r²SCAN predicts that tetragonal Mg5In4 (space group I4/mmm) has a modulus of elasticity in shear of 14.7 GPa, a Young's modulus E of 39.9 GPa, a Poisson's ratio ν of 0.35, a density of 4.64 g/cm3, an incompressibility K of 45.7 GPa and a universal anisotropy index (5G_V/GR + KV/KR − 6) of 0.36. r²SCAN gives a (100) slab of tetragonal Ni8Ge (space group I4/mmm) (terminated by half a layer of Ni2Ge, with 3 Ni beneath) a WF of 4.60 eV. r²SCAN gives TaRhCo2 (space group P4/mmm) (-1% biaxial strain in the (100) plane) a lattice parameter c of 3.635 angstrom, a density of 13.29 g/cm3, an average nearest-neighbor distance of 2.587 angstrom, a shortest center-to-vertex distance in the Co coordination polyhedron of 2.587 angstrom, a maximum distance from Co to its first-shell neighbors of 2.628 angstrom and a strain along the (100) plane normal of 0.935 %. r²SCAN gives tetragonal Cu8Al (space group I4/mmm) a bulk modulus K of 158 GPa. r2SCAN with HSE06 band edges predicts that copper on the palladium site in roterbärite (BiCuPdSe3) (defect formation energy minimized over growth conditions) (remark: further charges may be stable) has an E_f(q = 0, EF = E_VBM) of 0.51 eV and an E_f(q = -1, EF = E_VBM) of 1.41 eV. r2SCAN+rVV10 predicts that the 2D heterostructure WSe2/MoxW1−xTe2 (x = 0.75) has an interlayer binding energy of 17.3 meV/Å^2, a d_int of 3.73 angstrom and an interface dipole of 0.0433 eV. r2SCAN+rVV10 gives monoclinic Au2SbS2 (space group C2/m) a hull distance of 34 meV per atom, an E_coh of 3.46 eV/atom, a density of 7.95 g/cm3 and a formation energy per atom including spin-orbit coupling of -0.129 eV/atom. r²SCAN gives rhombohedral TiTa2Be9 (space group R-3m) a total magnetic moment per atom of 0.00 Bohr magnetons per atom. r2SCAN+SOC gives tetragonal TiHfCN (space group I-4m2) a near-Fermi-level density of states (DOS, window half-width ≈ 0.2 eV) of 0.291 states/eV per atom. r²SCAN predicts that orthorhombic PdZn2 (space group Cmcm) has a plasma energy of 7.00 eV, a Fermi-surface rms average of vF of 10.7 ×10⁵ m/s, an electrical resistivity times electron MFP of 11.0 ×10⁻¹⁶ Ω m², a plasma frequency along the direction where it is lowest of 6.01 eV, a Drude plasma energy (maximum over directions) of 8.02 eV and a ρ0λ along the best axis of 8.51 ×10⁻¹⁶ Ω m². r²SCAN gives triclinic Ba3Te4O11 (space group P-1) an εs of 16.8. r2SCAN+rVV10 gives monoclinic BiSe2(100)/double perovskite Ca3WO6(10-1) a W_sep of 0.933 J m-2, a smallest cross-interface atomic separation of 2.13 angstrom and an interface dipole of 0.584 eV.